| crystal | symmetry | theory | G$_H$ [GPa] | Young's modulus (Voigt–Reuss–Hill average) [GPa] | c$_{11}$ [GPa] | c$_{12}$ [GPa] | c$_{13}$ [GPa] | c$_{33}$ [GPa] |
|---|---|---|---|---|---|---|---|---|
| intermetallic AgCuAl | P3m1 | EAM (force field) | 37.22 | 101.2 | 180.6 | 95.31 | 84.28 | 192.5 |